Computed values

Crystal & Space group & Theory & States at the Fermi level [per eV per atom] \\
\hline
Sc2RhIr & P4/mmm & r2SCAN meta-GGA & 0.25 \\
rhombohedral PtPd3Se8 & R-3m & r2SCAN+rVV10 & 0.17 \\